Calculated properties

According to r2SCAN meta-GGA, amorphous Si77Ta23 oxide (remark: a learned potential made the glass) has an energy of formation of -2.916 eV atom⁻¹.

At the r2SCAN+D3 level, amorphous Se-Sb-Ge-Ga (9 at.% Sb, 8 at.% Ge and 5 at.% Ga, balance Se) (remark: a learned potential made the glass) shows an energy of formation of -0.118 eV atom⁻¹.

According to r2SCAN+D3, amorphous Ge22Si10S68 (remark: a learned potential made the glass) has an energy of formation of -0.372 eV atom⁻¹.

At the r2SCAN+D3 level, amorphous Se-Te-Sb-As (18.2 at.% Te, 13 at.% Sb and 11 at.% As, balance Se) (remark: a learned potential made the glass; the network and its density may be an artifact of the potential) shows an energy of formation of -0.021 eV atom⁻¹.

At the r2SCAN+D3 level, amorphous Se-As-S-Ge (20 at.% As, 12.6 at.% S and 10 at.% Ge, balance Se) (remark: a learned potential made the glass) shows an energy of formation of -0.070 eV atom⁻¹.

According to r2SCAN meta-GGA, amorphous Si50Mg28Sc22 oxynitride with 17% N (remark: a learned potential made the glass) has an energy of formation of -2.728 eV atom⁻¹.